{"compound": "TiAg2Al", "space_group": "Fm-3m", "method": "PBEsol+DMFT", "electronic specific-heat coefficient γ [mJ/(mol K²)]": 6.048}
{"compound": "Ca₃Pt₄Al₇", "space_group": "#12", "method": "DFT-r2SCAN", "distance to the convex hull [meV atom⁻¹]": 48, "cohesive energy Ec [eV atom⁻¹]": 4.79, "electronic density of states at the Fermi level N(EF) [per eV per atom]": 0.36, "bare electronic specific heat coefficient γ [mJ/(mol K²)]": 11.8, "ρ [g/cc]": 7.00, "ΔHf (incl. SOC) [eV atom⁻¹]": -0.916}
{"compound": "MgPdPt₃", "space_group": "#11", "method": "DFT-r2SCAN", "distance to the convex hull [meV atom⁻¹]": 71, "cohesive energy Ec [eV atom⁻¹]": 5.00, "electronic density of states at the Fermi level N(EF) [per eV per atom]": 0.83, "bare electronic specific heat coefficient γ [mJ/(mol K²)]": 9.75, "ρ [g/cc]": 15.56, "ΔHf (incl. SOC) [eV atom⁻¹]": -0.420}
{"compound": "Ta2WNbC2", "space_group": "Pm", "method": "PBEsol+DMFT", "electronic specific-heat coefficient γ [mJ/(mol K²)]": 5.532}
{"compound": "HgGaSbTe", "space_group": "#160", "method": "r²SCAN+rVV10", "distance to the convex hull [meV atom⁻¹]": 29, "cohesive energy Ec [eV atom⁻¹]": 2.45, "electronic density of states at the Fermi level N(EF) [per eV per atom]": 0.002, "bare electronic specific heat coefficient γ [mJ/(mol K²)]": 0.020, "ρ [g/cc]": 6.88, "ΔHf (incl. SOC) [eV atom⁻¹]": -0.189}
{"compound": "W₄Mn₃", "space_group": "#191", "method": "DFT-r2SCAN", "distance to the convex hull [meV atom⁻¹]": 141, "cohesive energy Ec [eV atom⁻¹]": 5.80, "electronic density of states at the Fermi level N(EF) [per eV per atom]": 0.59, "bare electronic specific heat coefficient γ [mJ/(mol K²)]": 9.66, "ρ [g/cc]": 14.99, "ΔHf (incl. SOC) [eV atom⁻¹]": 0.148}
{"compound": "CaZnIn2", "space_group": "Cmcm", "method": "DFT-r2SCAN", "distance to the convex hull [meV atom⁻¹]": 75, "cohesive energy Ec [eV atom⁻¹]": 2.48, "electronic density of states at the Fermi level N(EF) [per eV per atom]": 0.32, "bare electronic specific heat coefficient γ [mJ/(mol K²)]": 3.04, "ρ [g/cc]": 5.89}
{"compound": "CoIrSi", "space_group": "#62", "method": "DFT-r2SCAN", "distance to the convex hull [meV atom⁻¹]": 33, "cohesive energy Ec [eV atom⁻¹]": 5.96, "electronic density of states at the Fermi level N(EF) [per eV per atom]": 0.47, "bare electronic specific heat coefficient γ [mJ/(mol K²)]": 3.33, "ρ [g/cc]": 12.66, "ΔHf (incl. SOC) [eV atom⁻¹]": -0.443}